DFT results

compound, space group, case, method, remark, result
a-SiO (atomic ratio Si:O = 33.3:66.7), -, "bismuth substitutional on silicon, mean of the individual site values", hybrid DFT (HSE06), this method failed its lab check; a learned potential made the glass; HSE06 spreads holes too much in silica, transition level above valence band (+1/0) 1.80 eV; transition level below conduction band (+1/0) 5.69 eV; transition level above valence band (0/-1) 2.86 eV; transition level below conduction band (0/-1) 4.64 eV
Sb4Se3S3, Pmc21, "Se vacancy, site 2a at 0 0.05 0.69", DD-RSH-CAM, further charges may be stable, transition level above valence band (+2/0) 1.06 eV; transition level below conduction band (+2/0) 0.37 eV
Cu2ZnSiTe3S, Cm, interstitial H, r2SCAN with HSE06 band edges, -, transition level above valence band (+1/-1) 0.32 eV; transition level below conduction band (+1/-1) 0.79 eV
triclinic CaSi₂O₅, -, "nitrogen substitutional on oxygen, Wyckoff position 2i (0.48, 0.28, 0.12)", r2SCAN with HSE06 band edges, -, transition level above valence band (0/-1) 2.02 eV; transition level below conduction band (0/-1) 4.92 eV
aluminum molybdenum oxide Al₂MoO₆, P4₂/mnm, "oxygen monovacancy, Wyckoff position 8j (0.3, 0.3, 0.33)", r2SCAN with HSE06 band edges, further charges may be stable, transition level above valence band (+2/+1) 1.77 eV; transition level below conduction band (+2/+1) 0.44 eV
Ba₂MgSi₂O₇, P-42₁m, magnesium-on-barium antisite, r2SCAN with HSE06 band edges, -, transition level above valence band (+1/0) 1.30 eV; transition level below conduction band (+1/0) 4.97 eV; transition level above valence band (0/-1) 6.04 eV
double perovskite Ba₂InSbO₆, -, silicon substitutional on antimony, r2SCAN with HSE06 band edges, further charges may be stable, transition level above valence band (0/-1) 1.35 eV; transition level below conduction band (0/-1) 1.27 eV
alpha-As₂Te₃, -, "tin substitutional on arsenic, Wyckoff position 4i (0.29, 0, 0.86)", r2SCAN+rVV10 with HSE06 band edges, -, transition level above valence band (+1/0) 0.39 eV; transition level below conduction band (+1/0) 0.37 eV; transition level above valence band (0/-1) 0.46 eV; transition level below conduction band (0/-1) 0.30 eV
K₂AgAs₃Se₆, P2₁/c, interstitial selenium, hybrid DFT (HSE06), further charges may be stable, transition level above valence band (+2/0) 0.44 eV; transition level below conduction band (+2/0) 1.69 eV; transition level above valence band (0/-2) 1.61 eV; transition level below conduction band (0/-2) 0.53 eV
Cd₄Te₃Se, P-43m, fluorine substitutional on tellurium, hybrid DFT (HSE06), -, transition level above valence band (+1/0) 1.43 eV; transition level below conduction band (+1/0) 0.01 eV
lutetium titanium oxide Lu₂Ti₄O₁₁, C2/c, interstitial hydrogen atom, hybrid DFT (HSE06), further charges may be stable, transition level above valence band (+1/0) 4.01 eV; transition level below conduction band (+1/0) 0.80 eV
triclinic Mg₂B₂O₅, -, interstitial oxygen, DD-RSH-CAM, -, transition level above valence band (+1/0) 1.81 eV; transition level below conduction band (+1/0) 7.89 eV; transition level above valence band (0/-2) 4.16 eV; transition level below conduction band (0/-2) 5.55 eV